- Ca1 I8 Sr3 (R-3m, #166): r2SCAN+rVV10 quadrupole coupling size (Ca) 0.255 MHz, highest NQR line (Ca) 0.055 MHz
- Mg6 Mn1 O8 Zn1 (P4/mmm, #123): r2SCAN+U volume 9.6 Å³ per atom
- NbAu3 (Pmmn): r2SCAN density 16.34 g/cm³, energy above competing phases 45 meV/atom, cohesive energy 4.26 eV/atom, states at Fermi level 0.33 per eV per atom
- Li4Ni5O10 (P-1): r2SCAN+U formation energy -1.39 eV per atom
- Cu3 Ga1 In2 Se6 (C2, #5), interstitial H, at the allowed chemical potentials that minimize its formation energy: r2SCAN with HSE06 band edges (remark: further charges may be stable) formation energy with Fermi level in mid gap 1.57 eV
- 4H-carborundum, Si-site B next to a vacant Si site: HSE06 (remark: B_Si–v_Si can rearrange into a lower defect; another spin is within 0.1 eV) net spin moment (charge -1) 0 μB, net spin moment (charge -2) 3 μB, net spin moment (charge -3) 2 μB
- Bi1 Fe1 Ni2 O6 (R3, #146): r2SCAN+U and HSE06 electronic permittivity 5.78, ionic permittivity 8.90, refractive index 2.41, birefringence 0.052, reflectance below the gap 0.170, electronic polarisability 16.1 Å³ per formula unit
- O1 P1 Y1 Zn1 (R-3m, #166), Y-site Ho, at the allowed chemical potentials that minimize its formation energy: r2SCAN with HSE06 band edges formation energy with Fermi level in mid gap 0.08 eV
- Bi1 Ge2 Sb1 Se6 (R3, #146): HSE06+D3(BJ) electron effective mass 0.12 electron masses
- Ca1 N2 Ta1 (R-3m, #166): r2SCAN bulk modulus 215 GPa
- La4 Mn1 O1 S6 (P6<sub>3</sub>mc, #186), calculated at 300 K: r2SCAN frequency below which heat is carried (50%) 43 cm-1, frequency below which heat is carried (90%) 189 cm-1
- Cu3 Mn4 O12 Sr1 (Im-3, #204), calculated at 300 K: r2SCAN+U lattice thermal conductivity 19 W/(m K), isotopically pure lattice thermal conductivity 19 W/(m K), lattice thermal conductivity in 100 nm grains 9.7 W/(m K), lattice thermal diffusivity 5.6 mm²/s, isochoric heat capacity 3.30 MJ/(m³ K), heat capacity weighted anharmonic linewidth percent of frequency 0.95
- Ge6 Ho2 Ni1 (Amm2, #38): r2SCAN reflectance (450 nm) 56 %, reflectance (550 nm) 58 %, reflectance (633 nm) 59 %, reflectance (650 nm) 59 %
- Ga4 Hf1 Ni1 (Cmcm, #63): r2SCAN electrons per atom (filled shells, Hf 5d) 3.1, band centre from the Fermi level (filled shells, Hf 5d) -2.98 eV, electrons per atom (filled shells, Ni 3d) 8.9, band centre from the Fermi level (filled shells, Ni 3d) -2.82 eV, electrons per atom (filled shells, Ga 4s) 1.0, band centre from the Fermi level (filled shells, Ga 4s) -7.29 eV
- Au3 Sb3 Sc2 (Imm2, #44): HSEsol theoretical least direct gap 0.84 eV, density 9.05 g/cm³, energy above competing phases -52 meV/atom
- 413 MAX phase AlTi<sub>4</sub>N<sub>3</sub>(0001)/Ruddlesden-Popper Ba<sub>2</sub>ZrS<sub>4</sub>(001) interface: r2SCAN+rVV10 (remark: this method failed a lab check: work of separation) work of separation 2.00 J/m²